formula  symmetry  method  remark  result
Ni2GeSi  P21/m, no. 11  SevenNet-0 (machine-learned potential)  -  volume of the unit cell 206.2 Å³; number of formula units Z 4
Li4In6Se11  C2, no. 5  r2SCAN+rVV10  -  volume of the unit cell 1117 Å³; number of atoms in the cell 42
ThAl4C4  I4/m  PBEsol  -  volume of the unit cell (Z = 2) 222.8 Å³; volume per atom 12.38 Å³
Zr6Si2B  P-62m, no. 189  r2SCAN  -  volume of the unit cell 168.5 Å³; number of formula units Z 1
Ge2Sb2Te5  Cm, no. 8  LDA  -  volume of the unit cell (Z = 2) 536.0 Å³
AgInSn  P2/m, no. 10  HSE06  -  volume of the unit cell 140.4 Å³; number of formula units Z 2
VW3CN3  Pmm2, no. 25  r2SCAN  -  volume of the unit cell (8 atoms) 78.77 Å³
MoRu2Ni  P4/mmm, no. 123  LDA  -  volume of the unit cell 51.32 Å³; number of atoms in the cell 4
CaCuAs  I41md  PBEsol  -  volume of the unit cell 235.4 Å³; number of atoms in the cell 12
ordered CdS0.5Se0.5  P4/mmm, no. 123  revPBE  -  volume of the unit cell 90.88 Å³; number of atoms in the cell 4
NaPO3NH3  P63, no. 173  r2SCAN  -  volume of the unit cell 171.2 Å³; number of atoms in the cell 18; volume per atom 9.510 Å³
ZnSnP2  P-4m2, no. 115  PBEsol  -  volume of the unit cell (4 atoms) 88.98 Å³
Rb2PdH6  Fm-3m, no. 225  HSE06  -  volume of the unit cell (36 atoms) 631.6 Å³
ordered In0.5Al0.5Sb0.25As0.75  Cm, no. 8  r2SCAN  -  volume of the unit cell 432.7 Å³; number of atoms in the cell 16
TiTaVSi6  P2  MACE-MPA-0 (machine-learned potential)  -  volume of the unit cell (Z = 1) 124.1 Å³
TaMo  Cmmm  PBEsol  -  volume of the unit cell 65.40 Å³; number of formula units Z 2; volume per atom 16.35 Å³
TiHf2NbO8  C222, no. 21  PBEsol  doubtful  volume of the unit cell 313.4 Å³; number of atoms in the cell 24
HfZr2AlN  Cmcm, no. 63  HISS  -  volume of the unit cell (20 atoms) 340.9 Å³
TaNiCuAl  F-43m, no. 216  EAM (force field)  -  volume of the unit cell (16 atoms) 223.4 Å³; volume per atom 13.96 Å³
ZrSe  P4/nmm, no. 129  SOGGA11  doubtful: it relaxed to a cell whose proportions differ from the given one's by over 8%  volume of the unit cell 79.95 Å³; number of formula units Z 2; volume per atom 19.99 Å³
TcAg2Zn  P-3m1, no. 164  r2SCAN  -  volume of the unit cell (Z = 20) 1250 Å³
VB2O4  C2/c, no. 15  r2SCAN  -  volume of the unit cell (28 atoms) 222.3 Å³
ordered GaSe0.5S0.5  R3m, no. 160  PBE+D3(BJ)  -  volume of the unit cell (hexagonal axes) 275.1 Å³; number of atoms in the cell 12
La3YO6  Cm, no. 8  r2SCAN  -  volume of the unit cell 314.4 Å³; number of formula units Z 2; volume per atom 15.72 Å³